DFT results

compound	symmetry	theory	ratio of the lowest phonon gap's upper edge to its lower (1 if there is no gap) by PBEsol	zero-point energy by PBEsol [meV per atom]	vibrational entropy at 298 K by PBEsol [J/(mol K)]	experimental value
GaSe	Pbca	PBEsol, harmonic	1.09	28.4	73.2	GaSe (phase not stated): standard entropy 70.4 J/(mol K) (single crystal, 298.15 K, from heat capacity)